First-principles data

## cubic CrSeBr [F-43m]
r2SCAN+rVV10 results
largest atomic moment: 2.96 μB
magnetisation: 0.00 T
lead of parallel spins over the best other order: -3 meV per magnetic atom